Calculated properties

MgHfZr4N6 [Cmmm, No. 65] by r²SCAN -> conventional cell volume (24 atoms) 281.5 Å³, volume per atom 11.73 Å³
MnNi2 [Pnma] by r²SCAN -> conventional cell volume (12 atoms) 139.1 Å³, volume per atom 11.59 Å³
La2Mg3SiP6 [Pnma, No. 62] by r²SCAN -> conventional cell volume 1014 Å³, number of formula units Z 4
BaNiZn [P-6m2, No. 187] by SG4 -> conventional cell volume 71.03 Å³, number of formula units Z 1
AuGa2 [Fm-3m] by vdW-DF-C09 -> conventional cell volume (12 atoms) 233.7 Å³
ordered In0.875Al0.125 [Fm-3m, No. 225] by PET-MAD-S 1.6 (machine-learned potential) -> conventional cell volume (32 atoms) 793.5 Å³
USb2O6 [C2/m, No. 12] by GGA-PBE -> conventional cell volume (18 atoms) 293.6 Å³
Al3InN4 [Pm-3m, No. 221] by PET-MAD-S 1.6 (machine-learned potential) -> conventional cell volume 76.12 Å³, number of formula units Z 1
Cd2Sc2O5 [P-3m1] by r²SCAN -> conventional cell volume (Z = 1) 117.6 Å³, volume per atom 13.07 Å³
ordered Ga0.75Al0.25P0.5As0.5 [Cm, No. 8] by PBE+D3(BJ) -> conventional cell volume 348.8 Å³, number of atoms in the cell 16
PtAg3 [C2/m, No. 12] by EAM (force field) -> conventional cell volume 127.2 Å³, number of atoms in the cell 8
TiCoSi [Pnma] by PET-OMAD-S (machine-learned potential) -> conventional cell volume 151.6 Å³, number of formula units Z 4, volume per atom 12.63 Å³